1. HfRhCu<sub>2</sub> [No. 139]: r²SCAN ΔH<sub>f</sub> -0.48 eV atom⁻¹
2. Ba<sub>7</sub>SrTa<sub>32</sub>O<sub>88</sub> [No. 149]: r²SCAN ΔH<sub>f</sub> -3.19 eV atom⁻¹
3. Pd<sub>7</sub>Bi<sub>3</sub> [No. 12]: r²SCAN ΔH<sub>f</sub> -0.20 eV atom⁻¹
4. Mg<sub>5</sub>Rh<sub>6</sub>Bi [No. 65]: r²SCAN ΔH<sub>f</sub> -0.49 eV atom⁻¹